Computed values

Crystal & Space group & Theory & Result \\
\hline
Sn₄Mn₃Li₈O₁₅ & Cm, #8 & r2SCAN+U & net magnetization after relaxing the spin orientations 0.00 T; m_net per magnetic atom (spins free to rotate) 0.00 Bohr magnetons \\
WFe₃O₆ & Pa-3, #205 & r2SCAN+U & net magnetization after relaxing the spin orientations 0.00 T; ΔE = E(FM) − E(lowest order, noncollinear included) 33 meV per magnetic atom \\